Calculations on TaNb2Au (space group P4mm) with DFT-r2SCAN yield a conventional cell volume (Z = 1) of 71.12 Å³.
Calculations on MnV2O7 (space group Pa-3) with r2SCAN+U yield a conventional cell volume (40 atoms) of 577.6 Å³.
Calculations on Cu3Au-type La3In with r2SCAN+rVV10 yield a conventional cell volume (4 atoms) of 128.0 Å³.
With r2SCAN+rVV10, we obtain for MgZnTeSe (space group R3m) a conventional cell volume (hexagonal axes) of 329.2 Å³, a number of formula units Z of 3 and a volume per atom of 27.43 Å³.